Calculated properties

crystal, symmetry, system, theory, median mean free path of heat-carrying phonons [nm], median group velocity v_g of the heat carriers [km s⁻¹], median τ of heat-carrying phonons [ps]
Mg2Ni2Ta2O9, P-3c1, at 600 K, r2SCAN+U, 30, 3.3, 8.4